Computed values

When Cs3SmP2O8 in P-3m1 is calculated with r2SCAN shifted to the HSE06 gap, the long-wavelength refractive index is 1.67, the ε_inf is 2.80, the index of refraction n for 589 nm light is 1.69, the long-wavelength Δn is 0.023, the birefringence at a wavelength of 589 nm is 0.024 and the Abbe no. is 61.

When Ba2SiSe2S2 in P21/m is calculated with r2SCAN+rVV10 shifted to the HSE06 gap, the long-wavelength refractive index is 2.23, the ε_inf is 4.99, the index of refraction n for 589 nm light is 2.33, the long-wavelength Δn is 0.079, the birefringence at a wavelength of 589 nm is 0.092 and the Abbe no. is 19.

We ran r2SCAN shifted to the HSE06 gap on CaCd2ZnO4 in P2/m and found that its long-wavelength refractive index is 2.12, its ε_inf is 4.50, its index of refraction n for 589 nm light is 2.22, its long-wavelength Δn is 0.018, its birefringence at a wavelength of 589 nm is 0.024 and its E_onset (direct absorption, α = 1/μm) is 2.81 eV.

We ran r2SCAN+rVV10 shifted to the HSE06 gap on ZrS3 in P2_1/m and found that its long-wavelength refractive index is 2.72, its ε_inf is 7.41, its index of refraction n for 589 nm light is 2.99, its long-wavelength Δn is 0.223, its birefringence at a wavelength of 589 nm is 0.376 and its E_onset (direct absorption, α = 1/μm) is 2.35 eV.

We ran r2SCAN+rVV10 shifted to the HSE06 gap on NbI5 in P-1 and found that its long-wavelength refractive index is 3.03, its ε_inf is 9.15, its index of refraction n for 589 nm light is 2.76, its long-wavelength Δn is 0.405, its birefringence at a wavelength of 589 nm is 0.348 and its E_onset (direct absorption, α = 1/μm) is 1.42 eV.

We ran r2SCAN shifted to the HSE06 gap on USrBa2O6 in Fm-3m and found that its long-wavelength refractive index is 1.92, its ε_inf is 3.67, its index of refraction n for 589 nm light is 1.95, its Abbe no. is 38, its E_onset (direct absorption, α = 1/μm) is 4.99 eV and its calculated absorption edge offset above E_g is 0.76 eV.

We ran r2SCAN shifted to the HSE06 gap on TaInBa4O8 in Cmmm and found that its long-wavelength refractive index is 1.97, its ε_inf is 3.90, its index of refraction n for 589 nm light is 2.01, its long-wavelength Δn is 0.034, its birefringence at a wavelength of 589 nm is 0.037 and its Abbe no. is 37.

We ran r2SCAN shifted to the HSE06 gap on PtAuTeO6 in C2/c and found that its long-wavelength refractive index is 2.76, its ε_inf is 7.64, its long-wavelength Δn is 0.462, its birefringence at a wavelength of 589 nm is 0.303, its E_onset (direct absorption, α = 1/μm) is 1.87 eV and its calculated absorption edge offset above E_g is 0.12 eV.

When C7H7NO3S in P-1 is calculated with r2SCAN+rVV10 shifted to the HSE06 gap, the long-wavelength refractive index is 1.86, the ε_inf is 3.46, the index of refraction n for 589 nm light is 1.95, the long-wavelength Δn is 0.496, the birefringence at a wavelength of 589 nm is 0.642 and the Abbe no. is 9.4.

We ran r2SCAN+rVV10 shifted to the HSE06 gap on MgSrBaAsP in Cmc2_1 and found that its long-wavelength refractive index is 2.79, its ε_inf is 7.79, its index of refraction n for 589 nm light is 3.44, its long-wavelength Δn is 0.063, its birefringence at a wavelength of 589 nm is 0.231 and its E_onset (direct absorption, α = 1/μm) is 1.77 eV.

We ran r2SCAN+U shifted to the HSE06 gap on AlNiNaF6 in P4_2nm and found that its long-wavelength refractive index is 1.42, its ε_inf is 2.02, its index of refraction n for 589 nm light is 1.43, its long-wavelength Δn is 0.019, its birefringence at a wavelength of 589 nm is 0.020 and its Abbe no. is 98.

We ran r2SCAN+rVV10 shifted to the HSE06 gap on HgCd4Se5 in P3m1 and found that its long-wavelength refractive index is 2.63, its ε_inf is 6.93, its index of refraction n for 589 nm light is 2.71, its long-wavelength Δn is 0.037, its birefringence at a wavelength of 589 nm is 0.022 and its E_onset (direct absorption, α = 1/μm) is 0.98 eV.

When NiRa2PoO6 in R-3m is calculated with r2SCAN+U shifted to the HSE06 gap, the long-wavelength refractive index is 2.19, the ε_inf is 4.81, the index of refraction n for 589 nm light is 2.43, the long-wavelength Δn is 0.058, the birefringence at a wavelength of 589 nm is 0.082 and the E_onset (direct absorption, α = 1/μm) is 2.23 eV.

We ran r2SCAN+rVV10 shifted to the HSE06 gap on C14H26N4 in P-1 and found that its long-wavelength refractive index is 1.75, its ε_inf is 3.07, its index of refraction n for 589 nm light is 1.84, its long-wavelength Δn is 0.422, its birefringence at a wavelength of 589 nm is 0.589 and its E_onset (direct absorption, α = 1/μm) is 3.49 eV.

When MoMnCsCl6 in P312 is calculated with r2SCAN+U+rVV10 shifted to the HSE06 gap, the long-wavelength refractive index is 1.74, the ε_inf is 3.01, the index of refraction n for 589 nm light is 1.77, the long-wavelength Δn is 0.010, the birefringence at a wavelength of 589 nm is 0.013 and the Abbe no. is 31.

When EuB2H6 in C2/m is calculated with r2SCAN shifted to the HSE06 gap, the long-wavelength refractive index is 1.95, the ε_inf is 3.81, the index of refraction n for 589 nm light is 2.02, the long-wavelength Δn is 0.073, the birefringence at a wavelength of 589 nm is 0.099 and the Abbe no. is 16.